Computed values

## Mn3Te2Se4 [P3m1]
r2SCAN+rVV10 results
saturation magnetization: 0.53 T
spin polarization of the density of states at the Fermi level: 67 %